First-principles data

Calculations on C6Si5Zr (P3m1) with GGA-PBEsol yield a volume of the unit cell of 135.4 Å³, a number of atoms in the cell of 12 and a volume per atom of 11.28 Å³. With HSE, we obtain for LaVO4 (lanthanum vanadate) (I4_1/a) a volume of the unit cell of 321.1 Å³, a number of atoms in the cell of 24 and a volume per atom of 13.38 Å³.